Computed values

Calculations on C(O)-Zr(Ga) in monoclinic Ga2O3 with PBE0 yield a binding energy E_b ((C(O)-Zr(Ga))⁺ formed from C(O)⁰ + Zr(Ga)⁺, energy released on pairing) of -0.44 eV and a binding energy E_b ((C(O)-Zr(Ga))⁻ formed from C(O)²⁻ + Zr(Ga)⁺, energy released on pairing) of 0.71 eV.
With PBE0, we obtain for La on Hf's site next to Sr on Hf's site in monoclinic HfO2 in P21/c (remark: the host may rearrange around La_Hf–Sr_Hf(-1); the host may rearrange around Sr_Hf(0)) a binding energy E_b ((La(Hf)-Sr(Hf))⁻ formed from La(Hf)⁻ + Sr(Hf)⁰, energy released on pairing) of 0.56 eV.
With HSE06, we obtain for C(Si)-N(i) in 4H-SiC in P63mc (remark: C_Si–N_i(0) can rearrange into a lower defect; C_Si–N_i can rearrange into a lower defect; N_i can rearrange into a lower defect) a binding energy E_b (Fermi energy at mid-gap, energy released on pairing) of 1.86 eV and a binding energy E_b (neutral pair from neutral constituents, energy released on pairing) of 1.86 eV.